Calculated properties

At the r2SCAN level, B8Ni (P-1) shows a volume of the conventional unit cell of 532.8 Å³ and a number of atoms in the cell of 72.
At the PBEsol level, Al8Nb3Ta (Cm) shows a volume of the conventional unit cell of 381.5 Å³ and a number of formula units Z of 2.
According to r2SCAN, AsSbSe3 (P21/c) has a volume of the conventional unit cell (20 atoms) of 596.4 Å³.
At the HSE06 level, Pb3CdSe2Te2 (R3m) shows a volume of the conventional unit cell (hexagonal axes) of 724.1 Å³ and a number of atoms in the cell of 24.